Calculated properties

With r2SCAN+rVV10 with HSE06 band edges, we obtain for a vacancy on the Se sublattice in RbAgSe4 in P212121 (under growth conditions most conducive to the defect, on the 4a site at (0.13, 0.68, 0.62)) (remark: further charges may be stable) a formation energy ΔE_f with the Fermi level at the center of the bandgap of 0.86 eV.